crystal; space group; system; functional; remark; result
beryllium silicon nitride; P4_12_12, #92; interstitial Ne atom; r2SCAN, against HSE06's band edges; -; "donor CTL below the CB minimum 5.38 eV; ionization energy of the deepest defect level, measured from the nearer band edge 1.01 eV"
CuScS2; C2/m; interstitial H; r2SCAN, against HSE06's band edges; -; "donor CTL below the CB minimum 0.60 eV; E_A − E_V 1.38 eV; ionization energy of the deepest defect level, measured from the nearer band edge 0.60 eV; formation energy of interstitial H⁺ with the Fermi level at the valence band maximum 0.70 eV"
SnGeO4; Cmmm; interstitial Mg; a hydrogen-like model (on r2SCAN's band mass); a hydrogen-like estimate; "donor CTL below the CB minimum 0.02 eV; ionization energy of the deepest defect level, measured from the nearer band edge 0.08 eV"
cobalt antimony sulfide; P2_13, #198; interstitial Cu atom; a hydrogen-like model (on r2SCAN's band mass); a hydrogen-like estimate; donor CTL below the CB minimum 0.06 eV
ordered Hf0.5Ti0.5O2; P-1, #2; interstitial F atom; r2SCAN, against HSE06's band edges; -; "donor CTL below the CB minimum 3.08 eV; E_A − E_V 1.84 eV; ionization energy of the deepest defect level, measured from the nearer band edge 1.84 eV"
Cd4SeS3; Pmn21; interstitial N; r2SCAN, against HSE06's band edges; -; "donor CTL below the CB minimum 0.70 eV; E_A − E_V 1.96 eV; ionization energy of the deepest defect level, measured from the nearer band edge 0.70 eV"
cinnabar (mercury sulfide); -; Bi-on-S substitution; r2SCAN+rVV10, against HSE06's band edges; -; "donor CTL below the CB minimum 1.61 eV; E_A − E_V 1.29 eV; ionization energy of the deepest defect level, measured from the nearer band edge 0.92 eV"
lutetium tantalate; P2/c, #13; O-on-Lu antisite defect; r2SCAN, against HSE06's band edges; -; "donor CTL below the CB minimum 5.24 eV; E_A − E_V 1.52 eV; ionization energy of the deepest defect level, measured from the nearer band edge 2.31 eV"